Formula & Symmetry & System & Method & Cubic-to-harmonic force ratio in percent at classical thermal displacements & Γ$_{4ph}$ as a percentage of Γ$_{total}$ for heat-carrying phonons & Percentage contribution of tunneling to thermal conductivity \\
\hline
CaMn$_3$Cl$_8$ & R$\bar{3}$m, No. 166 & at 300 K & r2SCAN+U+rVV10 & 22 & 13 & 12 \\